vdW-DF-cx gives tetragonal Al$_{3}$Ag (I4/mmm) a N(E) within ~0.2 eV of E$_{F}$ of 0.326 states/eV per atom and a mean Fermi velocity ⟨v$_{F}$⟩ of 13.44 10⁵ m/s. r2SCAN predicts that orthorhombic PdO$_{2}$ (Pnnm) has a calculated density of 7.33 g/cm^3, a signed distance to the hull of all other phases (positive above) of -19 meV atom⁻¹ and a cohesive energy of the solid of 3.71 eV/atom. Experiment gives PdO2 (rutile, P42/mnm) a density of 7.44 g/cm³ (powder, pycnometric). r2SCAN predicts that tetragonal Ga$_{2}$AgTi (I-4m2) has a softest optical mode frequency at q = 0 (negative if unstable) of 94.49 cm⁻¹. r2SCAN predicts that trigonal SnInAg (P3m1) has a calculated electronic band gap of 0.00 eV. HSE06 predicts that orthorhombic BaLi$_{2}$Si (Pmmn) has a magnetic moment per atom of 0.00 μB per atom. r2SCAN+rVV10 predicts that monoclinic Pb$_{4}$SeBr$_{6}$ (Cm) has an atomic volume of 30.7 Å³ per atom. PBEsol gives orthorhombic NbTi$_{2}$C$_{3}$ (Immm) an atomic volume of 10.3 Å³ per atom. PET-OMAD-S (machine-learned potential) gives NiAs-type TiAs (P6$_{3}$/mmc) a C$_{44}$ of 126.6 GPa, a Poisson's ratio (Hill) of 0.297, an aggregate compressional wave velocity V$_{P}$ of 5.643 km s⁻¹, a transverse sound velocity v$_{t}$ of the polycrystalline aggregate of 3.032 km s⁻¹ and a Debye temperature (elastic) of 391.6 K. PBEsol gives wurtzite MgSe (P63mc) a m$_{h}$* (harmonic average over directions) of 0.483 m_0. r2SCAN gives orthorhombic Rh$_{3}$La$_{2}$Ge$_{5}$ (Ibam) a calculated density of 8.37 g/cm^3, a signed distance to the hull of all other phases (positive above) of -6 meV atom⁻¹, a cohesive energy of the solid of 5.25 eV/atom and a DOS at E$_{F}$ of 0.47 per eV per atom. r2SCAN+rVV10, for the best-conducting or the mean polarisation predicts that hexagonal PtCaP (P-6m2) has a photon energy for an interband contribution of 1 to the imaginary permittivity (light polarized along the best-conducting direction or polarization-averaged) of 0.93 eV and a lowest plasmon energy ħω_p (highest-conductivity or averaged polarization) of 14.71 eV. r2SCAN+U gives rhombohedral Co$_{2}$Na$_{5}$F$_{12}$ (R3) (remark: the magnetic order is undecided) a maximum on-site magnetic moment of 3.14 μ_B, a saturation magnetisation μ_0M_s of 0.14 T and an energy gain of the FM state over the most stable alternative spin configuration of 0.0 meV per magnetic atom.